[r²SCAN+rVV10] RbBS₂ [No. 167]: total spin moment per formula unit = 0.00 μB